Compound  Symmetry  Theory  Result
monoclinic ThSiPO2N3  P21/c, no. 14  r²SCAN  unit cell volume 393.3 Å³; number of atoms in the cell 32
rhombohedral Zn2Al3MnS8  R-3m, no. 166  r²SCAN  unit cell volume (hexagonal axes) 756.8 Å³; number of formula units Z 3; volume per atom 18.02 Å³
orthorhombic ordered Si0.5Ge0.25Sn0.25  Pmm2, no. 25  PBEsol  unit cell volume 95.39 Å³; number of atoms in the cell 4
β-NaFeO2-type LiInS2  -  r²SCAN  unit cell volume (Z = 4) 366.4 Å³
tetragonal V2H  I41/amd, no. 141  r²SCAN  unit cell volume (24 atoms) 228.4 Å³
NiAs-type NbS  -  r²SCAN  unit cell volume (Z = 2) 62.43 Å³
Rb2Mg2Te3  C2/c  r2SCAN+rVV10  unit cell volume 2094 Å³; number of formula units Z 8; volume per atom 37.40 Å³
InBAl2Sb4  I-4  r²SCAN  unit cell volume (Z = 2) 440.1 Å³
orthorhombic Cs2PtCl2Br2  Pmm2, no. 25  PET-OMat-S (machine-learned potential)  unit cell volume 294.3 Å³; number of atoms in the cell 7
cubic La3AlO  Pm-3m, no. 221  SCAN  unit cell volume (Z = 1) 127.0 Å³
tetragonal MnPd8  I4/mmm, no. 139  HSE06  unit cell volume (18 atoms) 269.9 Å³
orthorhombic MgCd2HgSe4  Pmm2, no. 25  LDA  unit cell volume 218.0 Å³; number of atoms in the cell 8
MnP3O9  Cc  PBE+U  unit cell volume (52 atoms) 751.9 Å³
monoclinic Ti4Ga2Sn3Ge3  Cm, no. 8  r²SCAN  unit cell volume 429.6 Å³; number of formula units Z 2; volume per atom 17.90 Å³
triclinic Zn2Ge2P2SbAs  P1, no. 1  MACE-MPA-0+D3(BJ) (machine-learned potential)  unit cell volume (8 atoms) 178.6 Å³; volume per atom 22.32 Å³
rhombohedral Tl2DyGaI6  R3, no. 146  r2SCAN+rVV10  unit cell volume (hexagonal axes, 30 atoms) 1269 Å³
NaZn3F7  C2/c  r²SCAN  unit cell volume 529.8 Å³; number of formula units Z 4
hexagonal YbAgSn  P-6m2, no. 187  r2SCAN+rVV10  unit cell volume 209.4 Å³; number of formula units Z 3
orthorhombic Ba2Co2RhAuB4  C222, no. 21  PBEsol  unit cell volume (20 atoms) 319.6 Å³
SnC3O8  C2  PBEsol  unit cell volume 225.0 Å³; number of atoms in the cell 24
Cs2In2IBr5  I4  r2SCAN+rVV10  unit cell volume (20 atoms) 760.6 Å³; volume per atom 38.03 Å³
cubic Sr4O3  P-43m, no. 215  BEEF-vdW  unit cell volume (Z = 1) 191.3 Å³
CuPt-ordered Ga2PAs  R3m, no. 160  LDA  unit cell volume (hexagonal axes) 251.3 Å³; number of formula units Z 3
orthorhombic Ti2Rh5Al  Pbam, no. 55  r²SCAN  unit cell volume 222.9 Å³; number of atoms in the cell 16; volume per atom 13.93 Å³